Calculated properties

r2SCAN+U predicts that Ba4Cu2Sc2O9 (space group Fmmm) has a Cu quadrupolar coupling constant CQ (absolute value) of 39.6 MHz, a highest ν_NQR(Cu) of 20.8 MHz, a Vzz(Sc) of 5.72 ×10²¹ V/m², an asymmetry parameter of the electric field gradient at Sc of 0.36, a Sc quadrupolar coupling constant CQ (absolute value) of 30.4 MHz and a highest ν_NQR(Sc) of 6.44 MHz.